DFT results

When CrS (P63/mmc) (on the lattice of CrSe) is calculated with GGA-PBEsol, the net magnetic moment μ is 1.81 μB per atom.

When Cr₅Te₆Se₂ (#12) is calculated with HSE, the net magnetic moment μ is 1.12 μB per atom.